Calculated properties

Cu by r2SCAN meta-GGA => unit-cell volume 45.92 Å³, number of atoms in the cell 4
Ge4S2SeTe (space group Pmmm) by r2SCAN meta-GGA => cell volume V 177.0 Å³, number of formula units Z 1